HSE06, on the structure from r2SCAN+U, of the electrons alone, at long wavelengths run on PbVO3 in P21/m finished: refractive index in HSE06 = 2.206, birefringence in HSE06 = 0.118